DFT results

compound & symmetry & method & volume of the conventional unit cell (8 atoms) [Å³] & volume per atom [Å³] \\
\hline
tetragonal calcium sulfide CaS3 & P-42_1m & PBEsol & 154.6 & 19.32 \\